Computed values

GGA-PBEsol gives tetragonal intermetallic LaY2Cu (No. 99) a lowest optical phonon at the zone centre (negative if imaginary) of 70.85 cm⁻¹.

r2SCAN+SOC gives orthorhombic Sn2In2CuAgS8 (No. 44) (remark: The undoped crystal's own electrons and holes change the coefficient by 10 μV/K or more up to 10¹⁸ per cm³ at 600 K and up to 10¹⁹ at 900 K, and the second set's often at heavier doping and lower temperature too. Those values, of which some even have their sign reversed, hang on the gap, and on giving electrons and holes the same relaxation time. r2SCAN usually makes a gap too narrow. HSE06 gives these bands a gap of 1.38 eV) a undoped conductivity over relaxation time (a, 600 K) of 0.0068 ×10¹⁸ per Ω m s, a undoped conductivity over relaxation time (a, 900 K) of 0.13 ×10¹⁸ per Ω m s, a undoped conductivity over relaxation time (b, 600 K) of 0.010 ×10¹⁸ per Ω m s, a undoped conductivity over relaxation time (b, 900 K) of 0.17 ×10¹⁸ per Ω m s, a undoped conductivity over relaxation time (c, 600 K) of 0.0077 ×10¹⁸ per Ω m s and a undoped conductivity over relaxation time (c, 900 K) of 0.15 ×10¹⁸ per Ω m s.

r²SCAN predicts that rhombohedral strontium iridium germanide SrIrGe2 (No. 166) ((0001) plane strained biaxially by +1.5%) has a lowest optical phonon at the zone centre (negative if imaginary) of 62.99 cm⁻¹.

r2SCAN with hybrid band edges predicts that the Zr0.6Nb0.4O2.2/GaN interface (remark: a learned potential made the glass; this method failed a lab check: barrier for electrons) has an electron barrier of 1.014 eV.

HSE gives C11H11IN4O (P-1) a theoretical band gap of 2.59 eV.

HSE predicts that monoclinic lithium scandium gallium chloride LiScGa2Cl6 (No. 14) has a theoretical least direct gap of 4.15 eV and a theoretical band gap with spin-orbit coupling of 4.00 eV.

HSE gives orthorhombic calcium indium oxide CaIn2O4 (No. 63) (ε_biax = +1.5% in the (100) plane, all other strains zero) a lowest optical phonon at the zone centre (negative if imaginary) of 50.54 cm⁻¹.

r²SCAN predicts that tetragonal magnesium copper germanide MgCu6Ge2 (No. 123) has a mean Bader charge (Mg) of 1.64 e, a mean Bader charge (Cu) of -0.06 e and a mean Bader charge (Ge) of -0.64 e.

r²SCAN predicts that Hf2MoB2 (Immm) has a mean Bader charge (Hf) of 1.45 e, a mean Bader charge (Mo) of -0.33 e and a mean Bader charge (B) of -1.29 e.

r²SCAN gives triclinic SnAg2AsS4 (No. 1) a unscreened plasma energy of free electrons of 2.13 eV, a least unscreened plasma energy over polarisations of 1.55 eV, a lowest plasmon of 17.20 eV, a sunlight absorbed by an opaque piece of 66 %, a daylight through a 10 nm film of 41 % and a width of hyperbolic range of 0.00 eV.

r²SCAN gives rhombohedral sodium manganese indium selenide Na4MnIn3Se8 (No. 166) a magnetisation of 0.12 T and a spin polarisation at Fermi level of 100 %.

r²SCAN gives tetragonal intermetallic SrAl2 (No. 129) an absorption of a small sphere in water (400 to 700 nm) of 13 μm²/μm³ and an absorption of a small sphere in water (700 to 1350 nm) of 3.5 μm²/μm³.

GGA-PBEsol gives trigonal mercury arsenide HgAs2 (No. 164) a lowest optical phonon at the zone centre (negative if imaginary) of 60.32 cm⁻¹.

HSE predicts that the complex formed by Hf at the Zr position and a Zr vacancy in baddeleyite (ZrO2) (remark: the host may rearrange around Hf_Zr–v_Zr(0); Hf_Zr–v_Zr can rearrange into a lower defect; the host may rearrange around v_Zr(0); v_Zr can rearrange into a lower defect) has a binding energy (positive if they attract) (Fermi level at the host's own trapped hole's level) of 0.01 eV and a binding energy (positive if they attract) (between neutral defects) of 0.01 eV.

r²SCAN gives tetragonal intermetallic Np2Pt2In (No. 127) a volume of 23.0 Å³/atom.

GGA-PBEsol gives orthorhombic gallium aluminum antimonide Ga4AlSb5 (No. 44) a lowest optical phonon at the zone centre (negative if imaginary) of 46.06 cm⁻¹, a mean lattice thermal conductivity at 300 K of 26.60 W/(m K) and a mean lattice thermal conductivity at 300 K with a single isotope of each element of 27.13 W/(m K).